tetragonal Si2 Sn1 [I4̄m2, #119] by PET-OMAD-S (machine-learned potential) -> unit cell volume (Z = 4) 292.5 Å³
orthorhombic C1 Hf1 Si1 Ti1 [Pmn2₁, #31] by GGA-PBEsol -> unit cell volume (8 atoms) 107.9 Å³
trigonal Ca1 Cl6 K1 V1 [P3̄1c, #163] by r²SCAN+U+rVV10 -> unit cell volume (18 atoms) 504.4 Å³
rhombohedral Bi1 Ga1 In4 P4 [R3m, #160] by GGA-PBEsol -> unit cell volume (hexagonal axes, Z = 3) 795.9 Å³, volume per atom 26.53 Å³
monoclinic Al1 As1 In2 P2 [Cm, #8] by r²SCAN -> unit cell volume 593.3 Å³, number of formula units Z 4
monoclinic O4 Ta1 Tl1 [P2/c, #13] by GGA-PBEsol -> unit cell volume 154.2 Å³, number of atoms in the cell 12
trigonal Be1 Cd1 Se1 Te1 [P3m1, #156] by PET-OMat-S (machine-learned potential) -> unit cell volume (Z = 2) 209.4 Å³, volume per atom 26.17 Å³
rhombohedral In2 O4 Zn1 [R3m, #160] by SevenNet-l3i5+D3(BJ) (machine-learned potential) -> unit cell volume (hexagonal axes, Z = 3) 280.5 Å³
InN [F-43m] by PET-OMAD-S+D3(BJ) (machine-learned potential) -> unit cell volume 121.9 Å³, number of formula units Z 4
monoclinic Ba1 Ni1 Pa1 Se4 [P2₁/m, #11] by r²SCAN+rVV10 -> unit cell volume (14 atoms) 342.4 Å³, volume per atom 24.46 Å³
tetragonal Sb1 Sc2 Se1 [P4/mmm, #123] by TPSS -> unit cell volume (4 atoms) 92.05 Å³
Ga3BN3P [Cm] by r²SCAN -> unit cell volume (Z = 2) 189.8 Å³
MoRu2Al [Fm-3m] by GGA-PBEsol -> unit cell volume 221.6 Å³, number of atoms in the cell 16
hexagonal Ba1 Sn1 Zn1 [P6₃/mmc, #194] by optB88-vdW -> unit cell volume (Z = 2) 189.8 Å³
trigonal Hg1 Pb4 Sn1 Te6 [P3̄m1, #164] by GGA-PBE -> unit cell volume 404.0 Å³, number of formula units Z 1
tetragonal Cd1 Cs2 F6 Li1 [I4/mmm, #139] by HSE (remark: doubtful: it relaxed to a cell whose proportions differ from the given one's by over 8%) -> unit cell volume 352.6 Å³, number of atoms in the cell 20
trigonal Al1 Ti1 Y2 [P3, #143] by r²SCAN -> unit cell volume (Z = 8) 776.3 Å³
NaLi15Ta16O48 [P-1] by r²SCANh -> unit cell volume (80 atoms) 893.6 Å³
tetragonal Hf1 O6 Sr2 Zr1 [I4/m, #87] by GGA-PBEsol -> unit cell volume 271.8 Å³, number of formula units Z 2, volume per atom 13.59 Å³
hexagonal Hf1 Ni1 Rh1 Si1 [P6₃mc, #186] by GGA-PBE -> unit cell volume (Z = 2) 120.0 Å³
cubic Ba1 Ga1 O3 [Pm3̄m, #221] by MACE-MPA-0 (machine-learned potential) -> unit cell volume (Z = 1) 66.37 Å³
MgB7 [Cmmm] by GGA-PBE -> unit cell volume (32 atoms) 271.0 Å³
rhombohedral Co3 Mn3 Zn1 [R3̄, #148] by r²SCAN -> unit cell volume (hexagonal axes, Z = 6) 502.7 Å³
BaZrWN4 [P1] by r²SCAN -> unit cell volume (28 atoms) 532.3 Å³, volume per atom 19.01 Å³
monoclinic S4 Te1 Zr1 [P2/m, #10] by r²SCAN+D3(BJ) -> unit cell volume 142.2 Å³, number of formula units Z 1
hexagonal Be4 Mo1 V1 [P6₃mc, #186] by r²SCAN -> unit cell volume (12 atoms) 119.8 Å³
c-Si by WC -> unit cell volume 162.6 Å³, number of atoms in the cell 8
rhombohedral In5 N3 P2 [R3̄m, #166] by r²SCAN -> unit cell volume (hexagonal axes, 30 atoms) 469.8 Å³, volume per atom 15.66 Å³
orthorhombic Ba2 Co1 Ni1 O6 [Pmma, #51] by r²SCAN -> unit cell volume (20 atoms) 262.4 Å³
hexagonal Al1 C2 Hf4 Te1 [P6̄m2, #187] by PET-OMat-S (machine-learned potential) -> unit cell volume 138.0 Å³, number of atoms in the cell 8, volume per atom 17.25 Å³
tetragonal Ag1 Mo1 Zn2 [P4/mmm, #123] by r²SCAN -> unit cell volume (4 atoms) 59.88 Å³, volume per atom 14.97 Å³
orthorhombic Nb5 Pb1 [Cmmm, #65] by r²SCAN -> unit cell volume (12 atoms) 226.0 Å³